{"formula": "ScTiSi", "sg": "I4/mmm", "xc": "r²SCAN", "density [g/cm³]": 3.66, "cohesive energy [eV/atom]": 5.18, "states at Fermi level [per eV per atom]": 0.586}
{"formula": "InWO3", "sg": "Pm-3m", "xc": "r²SCAN", "density [g/cm³]": 9.17, "energy above competing phases [meV/atom]": 213, "cohesive energy [eV/atom]": 5.45, "states at Fermi level [per eV per atom]": 0.22}
{"formula": "Ca4YbO(BO3)3", "sg": "Cm", "xc": "r²SCAN", "density [g/cm³]": 3.97}
{"formula": "Bi3Cd5O12", "sg": "R-3", "xc": "r²SCAN", "density [g/cm³]": 7.83, "energy above competing phases [meV/atom]": 74, "cohesive energy [eV/atom]": 3.38, "states at Fermi level [per eV per atom]": 0.13}
{"formula": "(HfO2)0.54(Al2O3)0.241(Sc2O3)0.219 glass", "xc": "r2SCAN+rVV10", "remark": "a learned potential made the glass", "density [g/cm³]": 6.02}
{"formula": "Y6In2Ga", "sg": "P-62m", "xc": "r²SCAN", "density [g/cm³]": 5.36}
{"formula": "BiCoMn2O6", "sg": "C222_1", "xc": "r2SCAN+U+rVV10", "density [g/cm³]": 6.89, "energy above competing phases [meV/atom]": 61}
{"formula": "Cu2NiO4", "sg": "C2/c", "xc": "r2SCAN+U+rVV10", "density [g/cm³]": 6.19, "energy above competing phases [meV/atom]": 72}
{"formula": "amorphous Zr36Ta33Si31 oxide", "xc": "r2SCAN+rVV10", "remark": "a learned potential made the glass", "density [g/cm³]": 5.134, "Young's modulus [GPa]": 82.410, "mean coordination of the cations": 5.187, "mean bond length [Å]": 1.936, "formation energy [eV/atom]": -3.189}
{"formula": "CaCo3Cu5", "sg": "P3m1", "xc": "r²SCAN", "density [g/cm³]": 7.40, "energy above competing phases [meV/atom]": 38, "cohesive energy [eV/atom]": 4.01, "states at Fermi level [per eV per atom]": 0.44}
{"formula": "TiSbO2", "sg": "Cmc21", "xc": "r2SCAN+U+rVV10", "density [g/cm³]": 5.50, "energy above competing phases [meV/atom]": 65, "states at Fermi level [per eV per atom]": 0.12}
{"formula": "ZrTi2Sb", "sg": "P4_2/mmc", "case": "NM calculation", "xc": "r²SCAN", "density [g/cm³]": 6.68, "cohesive energy [eV/atom]": 4.79, "states at Fermi level [per eV per atom]": 1.577}
{"formula": "Mo3N4", "sg": "Cmcm", "xc": "r²SCAN", "density [g/cm³]": 7.63, "cohesive energy [eV/atom]": 5.68, "states at Fermi level [per eV per atom]": 0.181}
{"formula": "CdZn2HgTe4", "sg": "I-4", "xc": "HSE", "density [g/cm³]": 6.196, "mean distance to the nearest neighbour [Å]": 2.709, "lattice constant a [Å]": 6.362, "lattice constant c [Å]": 12.64, "mean distance from the Te site to its 4 nearest neighbours [Å]": 2.751}
{"formula": "KLiZn3O4", "sg": "Cm", "xc": "r²SCAN", "density [g/cm³]": 4.61, "energy above competing phases [meV/atom]": -6, "cohesive energy [eV/atom]": 3.71}
{"formula": "(Al2O3)0.297(SiO2)0.551(Y2O3)0.152 glass", "xc": "a learned potential", "density [g/cm³]": 3.133, "number density [atoms/nm³]": 75.272, "mean coordination of the cations": 4.643}
{"formula": "PuOI", "sg": "P4/nmm", "xc": "r2SCAN+rVV10", "density [g/cm³]": 8.64, "experiment": "density = 8.46 g/cm³ (tetragonal, PbFCl type)"}
{"formula": "CaCu6As2", "sg": "P4/mmm", "xc": "r²SCAN", "density [g/cm³]": 6.94, "cohesive energy [eV/atom]": 3.75, "states at Fermi level [per eV per atom]": 0.285}
{"formula": "K2Cu2SeTe", "sg": "P-6m2", "xc": "HSE", "density [g/cm³]": 4.202, "mean distance to the nearest neighbour [Å]": 2.830, "lattice constant a [Å]": 4.356, "lattice constant c [Å]": 9.904, "mean distance from the K site to its 12 nearest neighbours [Å]": 3.530}
{"formula": "CrRu8", "sg": "I4/mmm", "xc": "r²SCAN", "density [g/cm³]": 11.84, "mean distance to the nearest neighbour [Å]": 2.645, "lattice constant a [Å]": 8.004, "lattice constant c [Å]": 3.767, "mean distance from the Ru site to its 12 nearest neighbours [Å]": 2.668}
{"formula": "(Ta2O5)0.59(Bi2O3)0.41 glass", "xc": "r2SCAN+rVV10", "remark": "a learned potential made the glass", "density [g/cm³]": 8.20}
{"formula": "Zr2Rh3Zn", "sg": "P-3m1", "xc": "r²SCAN", "remark": "elastically unstable", "density [g/cm³]": 9.49}
{"formula": "Sb2S", "sg": "P4/nmm", "xc": "r2SCAN+D3(BJ)", "density [g/cm³]": 5.821, "mean distance to the nearest neighbour [Å]": 2.801, "lattice constant a [Å]": 3.556, "lattice constant c [Å]": 12.44, "mean distance from the Sb site to its first shell of neighbours [Å]": 3.387}
{"formula": "Ge3P4", "sg": "P-43m", "xc": "r²SCAN", "density [g/cm³]": 3.96, "energy above competing phases [meV/atom]": 45}
{"formula": "HfGe", "sg": "P2_13", "xc": "r²SCAN", "density [g/cm³]": 11.00, "energy above competing phases [meV/atom]": 214, "cohesive energy [eV/atom]": 5.60, "states at Fermi level [per eV per atom]": 0.75}
{"formula": "Zr3CrCo8", "sg": "R3m", "xc": "r²SCAN", "density [g/cm³]": 8.14}
{"formula": "Cr9C7N2", "sg": "P-6m2", "xc": "r²SCAN", "density [g/cm³]": 6.61, "energy above competing phases [meV/atom]": 100, "cohesive energy [eV/atom]": 5.33, "states at Fermi level [per eV per atom]": 0.26}
{"formula": "non-crystalline Ti59Mo27Pd14 (at.%)", "xc": "r²SCAN", "remark": "a learned potential made the glass", "density [g/cm³]": 6.982, "mean coordination": 12.655, "mean bond length [Å]": 2.883, "formation energy [eV/atom]": -0.057}
{"formula": "K2Au2Zn", "sg": "I4/mmm", "xc": "r²SCAN", "density [g/cm³]": 5.69, "energy above competing phases [meV/atom]": 140, "cohesive energy [eV/atom]": 2.17, "states at Fermi level [per eV per atom]": 0.36}
{"formula": "Au3SbS3", "sg": "R3c", "xc": "r²SCAN", "density [g/cm³]": 8.37, "energy above competing phases [meV/atom]": 3, "cohesive energy [eV/atom]": 3.27}
{"formula": "huebnerite MnWO4", "xc": "r2SCAN+rVV10", "density [g/cm³]": 7.43, "energy above competing phases [meV/atom]": -101, "cohesive energy [eV/atom]": 6.20, "experiment": "density = 7.12 g/cm³ (huebnerite, specific gravity)"}
{"formula": "TiFe3Rh4", "sg": "P4/mmm", "xc": "r²SCAN", "density [g/cm³]": 9.52}